Simulation summary

Calculations on AlP(110)/Ge(110) with r2SCAN+rVV10 yield a valence offset (film less substrate) of -1.79 eV. With r2SCAN+rVV10 with HSE06 band edges, we obtain for Pm-3m BaSnO3(110) on C2/m AlWO4(20-1) a valence offset (film less substrate) of -0.65 eV and a conduction offset (film less substrate) of -0.39 eV. Calculations on MgSiN2(010)/B(01-12) with r2SCAN+rVV10 with HSE06 band edges yield a valence offset (film less substrate) of -2.55 eV and a conduction offset (film less substrate) of 0.981 eV. Calculations on cubic CdS(110)/CoAl2O4(110) with r2SCAN+rVV10 with HSE06 band edges yield a valence offset (film less substrate) of 0.274 eV and a conduction offset (film less substrate) of -2.70 eV. With r2SCAN+rVV10 with HSE06 band edges, we obtain for I-42d AgAlSe2(101) on Fm-3m PbSe(100) a valence offset (film less substrate) of -0.51 eV. With r2SCAN+rVV10 with HSE06 band edges, we obtain for SrF2(110)/CaS(100) a valence offset (film less substrate) of -5.25 eV and a conduction offset (film less substrate) of 0.42 eV. With r2SCAN+rVV10 with dielectric-dependent hybrid r2SCAN band edges, we obtain for AlP(110)/AlAs(110) a valence offset (film less substrate) of -0.72 eV. With r2SCAN+rVV10 with HSE06 band edges, we obtain for Pm-3m KMgF3(100) on P63mc ZnS(10-10) [4H polytype] a valence offset (film less substrate) of -3.69 eV and a conduction offset (film less substrate) of 2.67 eV.